Computed values

1. sodium protactinium uranium selenide (Na2Pa2USe6) in #12: r2SCAN+rVV10 Pa-site μ_spin magnitude (incl. SOC) 1.00 Bohr magnetons, U-site μ_spin magnitude (incl. SOC) 2.44 Bohr magnetons
2. BaLaCdTaO6 in #8: r2SCAN E_hull 32 meV/atom, atomisation energy per atom 6.21 eV per atom, crystal density 7.66 g/cm3, formation enthalpy with spin-orbit coupling -3.002 eV per atom
3. intermetallic AuZn13 in #12: r2SCAN Au-5d N(EF) per eV per Au atom 0.060, Zn-3d N(EF) per eV per Zn atom 0.006
4. scandium iridium zinc silicide (Sc2Ir5ZnSi2) in #127: r2SCAN V/N 15.0 Å³/atom
5. orthorhombic LaScO3 (100)/tetragonal BaTiO3 (110): r2SCAN+rVV10 interface separation energy 2.82 J m⁻², shortest film–substrate distance 1.96 Å, interface dipole potential step ΔV -0.143 eV
6. cesium thallium bismuth iodide (CsTl2BiI6) in #146: r2SCAN+rVV10 computed minimum direct band gap with spin-orbit coupling 1.57 eV
7. Cd17Ge2Te17 in #25: r2SCAN+rVV10 shear elastic modulus 14 GPa, modulus of elasticity in tension 38 GPa
8. ZnSb2O6 in #162: r2SCAN E_hull 79 meV/atom, atomisation energy per atom 4.15 eV per atom, crystal density 6.42 g/cm3, formation enthalpy with spin-orbit coupling -1.516 eV per atom; vs observed: ZnSb2O6 (ordoñezite, P42/mnm): density 6.635 g/cm³
9. Zn2PN3 in #9: r2SCAN shear elastic modulus 104 GPa, modulus of elasticity in tension 265 GPa
10. Tl3PS4 in #62: r2SCAN with spin–orbit coupling valence-band spin splitting Δv 0.00 meV, valence-band spin-splitting strength αv 0.00 eV Å, CB spin splitting 0.00 meV, CB spin-splitting coefficient α 0.00 eV Å
11. lanthanum scandium oxide (LaScO3) in #13, constrained to the LaLuO3 lattice: PBEsol (remark: doubtful) hole effective mass (harmonic mean over directions) 1.379 m₀
12. Ag4SiGeSe6 in #8: HISS V/N 25.1 Å³/atom